DFT results

## HfGa [P-6m2, no. 187]
DFT (PBE) results
unit-cell volume: 39.14 Å³
number of atoms in the cell: 2
volume per atom: 19.57 Å³

## Sr₄SiSe₂ [Pmmn, no. 59]
r2SCAN meta-GGA results
unit-cell volume (Z = 4): 945.6 Å³